| Formula | Space group | Case | Functional | Calculated band gap [eV] |
|---|---|---|---|---|
| sodium stannite | P-1, No. 2 | - | G0W0 with spin-orbit coupling | 2.87 |
| NbMo3Pd8 | C2/m | - | DFT-PBEsol | 0.00 |
| AuCuF6 | P2_1/c, No. 14 | - | DFT-HSE06 | 0.34 |
| Ga2AlN2P | Imm2, No. 44 | (010) in-plane biaxial strain of +0.5% | DFT-HSE06 | 1.14 |